{"formula": "Cd₂Zn₃Se₃Te₂", "sg": "R3m", "case": "biaxially strained by -0.5% in the (112̄0) plane", "xc": "r2SCAN", "lowest optical phonon frequency at Γ (imaginary shown as negative) [cm⁻¹]": 24.73}
{"formula": "TlBe₂NpCl₈", "sg": "R3̄", "xc": "r²SCAN+rVV10", "electron density-of-states effective mass [m_e]": 21, "conduction-band effective DOS at 300 K [cm^-3]": 2.4e+21, "E(next same-spin CB) − E(lowest CB) [eV]": 0.12, "exchange splitting between the conduction band minima of the two spin channels [eV]": 0.80, "DOS effective mass m*_DOS (holes) [m_e]": 12, "valence band effective density of states N_v at 300 K [cm^-3]": 9.9e+20}
{"formula": "Zn3WN4", "sg": "Pmn21", "case": "Zn on W's site", "xc": "r²SCAN with HSE06 band edges", "unpaired electron count at charge +2": 0.00, "unpaired electron count at charge +1": 1, "unpaired electron count at charge 0": 0.00, "unpaired electron count at charge -2": 2, "unpaired electron count at charge -3": 1, "unpaired electron count at charge -4": 0.00}
{"formula": "C₁₆H₁₅ClN₂O", "sg": "P1̄", "xc": "r²SCAN+rVV10 shifted to the HSE06 gap", "calculated offset of the absorption onset above the band gap [eV]": 0.06, "direct absorption onset at α = 10 μm⁻¹ [eV]": 2.82, "direct-transition absorption coefficient α(589 nm) [per μm]": 0.00, "theoretical maximum power conversion efficiency of a 0.5 μm thick solar cell from direct absorption [%]": 11.6}